{"compound": "In4Pt4Y3", "space_group": "Immm", "method": "r²SCAN", "average net Bader charge per Y atom [e]": 1.78, "average net Bader charge per Pt atom [e]": -1.68, "average net Bader charge per In atom [e]": 0.35}